Compound; Space group; Method; Remark; Result
Cd2Zn3O5; I-4m2; PBE; -; "unit cell volume 282.4 Å³; number of formula units Z 2; volume per atom 14.12 Å³"
ZnPdGd2; Fm-3m; PBE; -; "unit cell volume (16 atoms) 367.5 Å³; volume per atom 22.97 Å³"
Ni4Lu3YSb4; P-43m; r2SCAN; -; unit cell volume (12 atoms) 244.4 Å³
Mg4As2BrCl; P2/m; PBE; -; "unit cell volume 181.6 Å³; number of formula units Z 1"
SnTi2ZrS8; P2; rev-vdW-DF2; -; "unit cell volume 250.9 Å³; number of atoms in the cell 12; volume per atom 20.90 Å³"
CaSr3S4; Cmmm; WC; -; "unit cell volume 412.2 Å³; number of formula units Z 2"
Co13Mn4PrEr; Cm; PBE; -; unit cell volume (Z = 2) 499.7 Å³
B2NSb; P-6m2; r²SCAN+rVV10; -; "unit cell volume 63.34 Å³; number of formula units Z 1"
inverse spinel Fe2NiO4; Imma; revPBE+D3; D3 may have made this false; "unit cell volume 286.7 Å³; number of atoms in the cell 28; volume per atom 10.24 Å³"
PtCu3; Imm2; MACE-MPA-0 (machine-learned potential); -; "unit cell volume 104.4 Å³; number of formula units Z 2"
Ga3CuBa2; Pmm2; r2SCAN; -; unit cell volume (Z = 1) 166.9 Å³
ScLiCs2Cl6; R-3m; r2SCAN; -; "unit cell volume (hexagonal axes) 1669 Å³; number of formula units Z 6"
ordered HgS0.25Te0.75; P-43m; GAM; -; "unit cell volume 292.2 Å³; number of atoms in the cell 8"
half-Heusler BiPdY; -; r²SCAN+rVV10; -; unit cell volume (Z = 4) 295.0 Å³
CoSb2; I4/mcm; LDA; -; "unit cell volume (Z = 4) 223.6 Å³; volume per atom 18.64 Å³"
BeCdSSe; P3m1; HSE06; -; "unit cell volume 253.3 Å³; number of formula units Z 3"
chalcopyrite InLiSe2; -; PBEsol; -; unit cell volume (16 atoms) 414.7 Å³
Zn2SiO4; R-3; r²SCAN0; -; unit cell volume (hexagonal axes, Z = 18) 1544 Å³
TaLaO4; I4_1/a; r2SCAN; -; unit cell volume (24 atoms) 339.4 Å³
MgO; -; r²SCAN+rVV10; -; "unit cell volume (Z = 4) 73.36 Å³; volume per atom 9.170 Å³"
Co3YB2; P6/mmm; MS2; -; "unit cell volume 64.44 Å³; number of formula units Z 1"
Co2Nb; P4/mmm; r²SCAN+rVV10; -; "unit cell volume 79.02 Å³; number of atoms in the cell 6"
ThCr2Si2-type Co2LaP2; -; AM05; -; "unit cell volume 154.0 Å³; number of atoms in the cell 10"
CuPt2As; Fm-3m; SCAN; -; unit cell volume (16 atoms) 229.2 Å³